Calculated properties

1. rock salt CaO (space group No. 225): full matrix elements in PBEsol, on HSE06's bands electron mobility from full matrix elements 92 cm²/(V s)
2. LiBeP (space group P4/nmm): full matrix elements in PBEsol, on HSE06's bands electron mobility from full matrix elements 270 cm²/(V s)